Crystal	Space group	Functional	Result
Co1 Mn1 Na14 O9	P3	PBE+U	conventional cell volume (25 atoms) 365.5 Å³; volume per atom 14.62 Å³
Ba1 O6 Ta2	C2/m	DFT (PBEsol)	conventional cell volume 279.0 Å³; number of formula units Z 2
Hg1 S1 Se1 Zn1	P3m1	DFT (PBEsol)	conventional cell volume 285.9 Å³; number of formula units Z 3; volume per atom 23.83 Å³
Ti4AuSiC2	P-6m2	r2SCAN+SOC	conventional cell volume (Z = 1) 106.6 Å³; volume per atom 13.33 Å³
Ge2 Zr1	Cmcm	r2SCAN meta-GGA	conventional cell volume 219.1 Å³; number of formula units Z 4; volume per atom 18.26 Å³
Fe1 Ga10 La2	I4/mmm	r2SCAN meta-GGA	conventional cell volume (26 atoms) 501.0 Å³
Ga4 In1 N6 Sc1	P3m1	MACE-MPA-0 (machine-learned potential)	conventional cell volume 153.7 Å³; number of atoms in the cell 12; volume per atom 12.81 Å³
TaVSSe3	P3m1	rev-vdW-DF2	conventional cell volume 120.4 Å³; number of atoms in the cell 6
C6 Ta5 W1	Cmmm	DFT (PBE)	conventional cell volume 266.0 Å³; number of atoms in the cell 24
Hf1 N4 Zn2 Zr1	P2/m	PET-MAD-S 1.6 (machine-learned potential)	conventional cell volume 89.09 Å³; number of formula units Z 1; volume per atom 11.14 Å³
Ag1 Au10 Sb2 Zn1	I4/mmm	DFT (PBEsol)	conventional cell volume (Z = 2) 529.4 Å³
fluorite-type CoSi2	Fm-3m	HSE06 hybrid DFT	conventional cell volume 148.6 Å³; number of formula units Z 4
Ge1 Ni3 Se4	Pc	r2SCAN meta-GGA	conventional cell volume 315.1 Å³; number of atoms in the cell 16
AlPt	P4/mmm	SCAN+rVV10	conventional cell volume (Z = 1) 27.76 Å³
Ti1 V1 W2	P4/mmm	DFT (PBEsol)	conventional cell volume 59.35 Å³; number of atoms in the cell 4; volume per atom 14.84 Å³
Al4 Co1 Ni4 Ti1	Cm	DFT (PBEsol)	conventional cell volume (Z = 2) 238.4 Å³